DFT results

With DFT (r2SCAN), we obtain for Ni2Nb (space group #191) (on the lattice of MoNi2) a density of states within about 0.2 eV of the Fermi energy of 1.141 states/eV per atom, an average Fermi velocity of 3.731 10⁵ m/s and a largest single-site spin moment (m_max) of 0.000 Bohr magnetons.

With SCAN, we obtain for LaPd4Al3 (space group R-3m) a density of states within about 0.2 eV of the Fermi energy of 0.417 states/eV per atom.

Calculations on L11 CuPt (space group #166) (at 9 GPa) with hybrid DFT (HSE06) yield a density of states within about 0.2 eV of the Fermi energy of 0.285 states/eV per atom and an average Fermi velocity of 10.88 10⁵ m/s.

With r²SCAN+D3(BJ), we obtain for a (001)-oriented surface of Nb2TaGe6 (space group #21) (20.2 Å film) a density of states within about 0.2 eV of the Fermi energy of 0.521 states/eV per atom.

With DFT (PBEsol), we obtain for Pd4YCaSi2P2 (space group #99) a density of states within about 0.2 eV of the Fermi energy of 0.403 states/eV per atom.

With DFT (PBEsol), we obtain for a (100) film of MoTa3 (about 9 Å thick ({110} on the underlying cubic axes)) a density of states within about 0.2 eV of the Fermi energy of 0.943 states/eV per atom.

Calculations on Pd2Ni (space group I4/mmm) (+3% uniaxial strain along [001]) with vdW-DF-C09 yield a density of states within about 0.2 eV of the Fermi energy of 1.603 states/eV per atom, an average Fermi velocity of 2.708 10⁵ m/s, a degree of spin polarisation around E_F of -72.52 % and a largest single-site spin moment (m_max) of 0.859 Bohr magnetons.

Calculations on CrFe3S6 (space group R-3) with N12 yield a density of states within about 0.2 eV of the Fermi energy of 0.842 states/eV per atom, a degree of spin polarisation around E_F of 20.74 % and a largest single-site spin moment (m_max) of 1.607 Bohr magnetons.

With DFT (PBEsol), we obtain for SnInTi6 (space group #187) a density of states within about 0.2 eV of the Fermi energy of 0.922 states/eV per atom, a Voigt–Reuss–Hill shear modulus of 32.90 GPa, a Hill-averaged Young's modulus of 90.56 GPa, an elastic modulus C11 of 164.5 GPa, an elastic modulus C12 of 121.0 GPa and an elastic modulus C13 of 74.25 GPa.

With DFT (PBEsol), we obtain for MoZrN (space group #31) a density of states within about 0.2 eV of the Fermi energy of 0.552 states/eV per atom, a Voigt–Reuss–Hill shear modulus of 121.8 GPa, a Hill-averaged Young's modulus of 313.2 GPa, an intraband plasma frequency ω_p (isotropic average) of 4.248 eV, a mean ρ_0 × λ over crystal directions of 11.82 10⁻¹⁶ Ω m² and a Hill-averaged Poisson ratio of 0.285.

Calculations on a (110)-oriented surface of V2Ti2ZrN5 (space group #139) (8.5 Å film) with DFT (r2SCAN) yield a density of states within about 0.2 eV of the Fermi energy of 0.535 states/eV per atom.

Calculations on TaPt2S2Se4 (space group P3m1) with DFT (LDA) yield a density of states within about 0.2 eV of the Fermi energy of 0.278 states/eV per atom.

Calculations on dihafnium silicide (space group #140) (+1% uniaxial strain along [110]) with DFT (PBEsol) yield a density of states within about 0.2 eV of the Fermi energy of 0.405 states/eV per atom, a ΔE vs. the undeformed cell of 1.286 meV atom⁻¹ and a uniaxial stress (tension positive) of 2.295 GPa.

With DFT (PBEsol), we obtain for CuTa (space group #59) a density of states within about 0.2 eV of the Fermi energy of 0.472 states/eV per atom, an average Fermi velocity of 4.286 10⁵ m/s, a Voigt–Reuss–Hill shear modulus of 75.58 GPa, a Hill-averaged Young's modulus of 200.6 GPa, an intraband plasma frequency ω_p (isotropic average) of 4.288 eV and a mean ρ_0 × λ over crystal directions of 13.58 10⁻¹⁶ Ω m².

With HISS, we obtain for a (100)-oriented surface of Cu2La4O (space group #139) (9.8 Å film) a density of states within about 0.2 eV of the Fermi energy of 0.707 states/eV per atom.

With SCAN, we obtain for BaSrGa4 (space group P6/mmm) a density of states within about 0.2 eV of the Fermi energy of 0.469 states/eV per atom.

Calculations on Fe3Cd2Si (space group #166) (+1.6% biaxial strain in the (0001) plane) with DFT (PBEsol) yield a density of states within about 0.2 eV of the Fermi energy of 0.762 states/eV per atom, a degree of spin polarisation around E_F of -53.59 %, a largest single-site spin moment (m_max) of 2.037 Bohr magnetons and a mean in-plane stress (negative in compression) of 3.868 GPa.

With DFT (r2SCAN), we obtain for ZnIr3 (space group #187) a density of states within about 0.2 eV of the Fermi energy of 0.863 states/eV per atom and an average Fermi velocity of 4.294 10⁵ m/s.

With hybrid DFT (HSE06), we obtain for GaCu4La (space group #65) a density of states within about 0.2 eV of the Fermi energy of 0.378 states/eV per atom.

With r²SCAN-L, we obtain for AgZrF6 (space group #225) a density of states within about 0.2 eV of the Fermi energy of 0.746 states/eV per atom.

With SOGGA11, we obtain for AuNbTiHf (space group #99) a density of states within about 0.2 eV of the Fermi energy of 1.084 states/eV per atom and an average Fermi velocity of 3.454 10⁵ m/s.

With DFT (PBEsol), we obtain for a (001)-oriented surface of Al2IrSc (space group #63) (14.0 Å film) a density of states within about 0.2 eV of the Fermi energy of 0.544 states/eV per atom.

With DFT (PBEsol), we obtain for Zn2Au (space group #71) a density of states within about 0.2 eV of the Fermi energy of 0.258 states/eV per atom, an average Fermi velocity of 11.91 10⁵ m/s, a Voigt–Reuss–Hill shear modulus of 21.10 GPa, a Hill-averaged Young's modulus of 59.78 GPa, a Hill-averaged Poisson ratio of 0.416 and a longitudinal sound speed in the polycrystalline material of 3.486 km s⁻¹.

With DFT (r2SCAN), we obtain for IrRu7 (space group #123) a density of states within about 0.2 eV of the Fermi energy of 0.988 states/eV per atom, a degree of spin polarisation around E_F of -11.45 % and a largest single-site spin moment (m_max) of 0.992 Bohr magnetons.